- ThSe3 (P2_1/m): r2SCAN+rVV10 mean on site force constant (Th) 189 N/m, mean on site force constant (Se) 109 N/m
- LiYSTe (P3m1): rSCAN computed smallest direct gap 2.780 eV
- BaCaAg10 (Pmmm): r2SCAN resistivity times mean free path along worst axis 20.8 ×10⁻¹⁶ Ω m²
- Zn3In2S6 (P3m1): r2SCAN+rVV10 (remark: has imaginary modes) most imaginary phonon frequency -16 cm-1, highest phonon frequency 404 cm-1, highest longitudinal phonon frequency at gamma 404 cm-1